Computed values

We ran LDA+U on cubic Pb2MnTeO6 [Fm-3m] (remark: not the ground state) and found that its total spin moment is 5.0 μB per formula unit.

We ran r2SCAN on BaUP2 [R-3m] (remark: the magnetic order is undecided) and found that its total spin moment is 2.0 μB per formula unit.